First-principles data

When LaClF2 (Cmcm) is calculated with DFT-r2SCAN, the unit cell volume (Z = 4) is 298.2 Å³ and the volume per atom is 18.64 Å³.
When 2H-CuGaO2 (P63/mmc) is calculated with SevenNet-l3i5 (machine-learned potential), the unit cell volume (8 atoms) is 90.80 Å³ and the volume per atom is 11.35 Å³.
We ran DFT-r2SCAN on Y2WN4 (Pc) and found that its unit cell volume is 187.3 Å³, its number of formula units Z is 2 and its volume per atom is 13.38 Å³.
We ran r2SCAN+rVV10 on PtICl (R-3m) and found that its unit cell volume (hexagonal axes, 54 atoms) is 1541 Å³.
We ran PET-OMat-S (machine-learned potential) on cubic LaGaO3 and found that its unit cell volume (Z = 1) is 60.05 Å³.
When ZrCr2Mn (F-43m) is calculated with DFT-HSE06, the unit cell volume (Z = 4) is 211.1 Å³.
We ran DFT-PBEsol on AgCrO2 (C2/m) and found that its unit cell volume is 92.13 Å³ and its number of atoms in the cell is 8.
When Ta3MoC4 (Pm-3m) is calculated with DFT-r2SCAN, the unit cell volume (8 atoms) is 87.44 Å³.
When Pr3Al4Si6 (P-3m1) is calculated with DFT-r2SCAN, the unit cell volume (13 atoms) is 275.7 Å³ and the volume per atom is 21.21 Å³.
We ran PET-OMat-S (machine-learned potential) on VCo3 (I4/mmm) and found that its unit cell volume (Z = 2) is 88.62 Å³.
We ran DFT-HSE06 on Sn5SiC2 (R3m) and found that its unit cell volume (hexagonal axes) is 528.9 Å³, its number of atoms in the cell is 24 and its volume per atom is 22.04 Å³.
When TiMoRu3Ir3 (P4mm) is calculated with PET-OMat-S (machine-learned potential), the unit cell volume (Z = 1) is 115.7 Å³.
When RbAlF4 (P4/mbm) is calculated with DFT-r2SCAN, the unit cell volume (Z = 2) is 164.3 Å³.
We ran r2SCAN+rVV10 on NaLuTe2 (R-3m) and found that its unit cell volume (hexagonal axes, Z = 3) is 360.5 Å³ and its volume per atom is 30.04 Å³.
We ran DFT-PBEsol on Ge4S3Se (R-3m) and found that its unit cell volume (hexagonal axes) is 470.8 Å³, its number of atoms in the cell is 24 and its volume per atom is 19.62 Å³.
We ran r2SCAN+rVV10 on 1T-NiTe2 (P-3m1) and found that its unit cell volume (Z = 1) is 67.78 Å³ and its volume per atom is 22.59 Å³.